Simulation summary

- CsCoAmSe3 (Cmcm): r2SCAN+rVV10 number of electrons in occupied 5p states per Cs atom 6.0, occupied Cs 5p band center relative to the Fermi level -8.58 eV, number of electrons in occupied 3d states per Co atom 7.5, occupied Co 3d band center relative to the Fermi level -2.72 eV, number of electrons in occupied 6d states per Am atom 2.1, number of electrons in occupied 5f states per Am atom 6.4
- Sc₆MgPt₅ (Immm, orthorhombic): r2SCAN free-carrier plasma energy without interband screening 3.86 eV, minimum unscreened ħω_p over polarizations 3.08 eV, energy of the lowest-lying plasmon 12.42 eV, negative of the ratio of the real to the imaginary part of the permittivity at 633 nm 0.58, solar-weighted absorptance of an optically thick sample 39 %, VLT (10 nm film) 49 %
- Cs₂ReBr₅Cl (I4mm, tetragonal): r2SCAN+rVV10 calculated smallest direct band-gap energy Eg,dir 1.93 eV, bandgap calculated with spin–orbit coupling (SOC) 1.59 eV
- BaTaF₇ (P2₁/m, monoclinic): r2SCAN root-mean-square displacement of Ba along one axis at 298 K 0.100 Å, root-mean-square displacement of Ta along one axis at 298 K 0.091 Å, root-mean-square displacement of F along one axis at 298 K 0.147 Å
- ordered Mg₀.₂₅Cd₀.₅Zn₀.₂₅Te (I4̄, tetragonal): LDA formation energy per atom -0.48 eV atom⁻¹
- V2W4B2C5 (P-6m2), (10-11) surface: r2SCAN surface energy 3.28 J/m²
- VZnGa₂ (I4̄m2, tetragonal): r2SCAN near-Fermi-level density of states (DOS, window half-width ≈ 0.4 eV) 0.492 states/eV per atom
- Ca3Y5Se8 (R-3m): r2SCAN reflectance at 450 nm 7 %, reflectance at 550 nm 12 %, reflectance at 633 nm 46 %, reflectance at 650 nm 52 %
- ordered In₀.₈Ga₀.₂ (P4/nbm, tetragonal): r2SCAN volume-normalized absorption cross section of a small nanosphere in water (400–700 nm) 5.8 μm²/μm³, volume-normalized absorption cross section of a small nanosphere in water (700–1350 nm) 1.3 μm²/μm³
- Zr2ZnIn (I4/mmm): MACE-MPA-0 (machine-learned potential) polycrystalline shear modulus in the Voigt-Reuss-Hill approximation 41.35 GPa, polycrystalline Young's modulus (Hill) 107.5 GPa, second-order elastic constant C11 119.9 GPa, second-order elastic constant C12 66.16 GPa, second-order elastic constant C13 76.73 GPa, second-order elastic constant C33 133.4 GPa
- EuCuSeF (P4/nmm, tetragonal): r2SCAN shifted to the HSE06 gap refractive index for 589 nm light polarised normal to the c axis 2.71, c-axis refractive index at 589 nm 2.50
- ordered BaMg₀.₅Zn₀.₅ (P4/mmm, tetragonal): r2SCAN asymmetry parameter η of the Zn EFG tensor 0.00, magnitude of CQ(Zn) 0.746 MHz, maximum zinc nuclear quadrupole resonance (NQR) frequency 0.224 MHz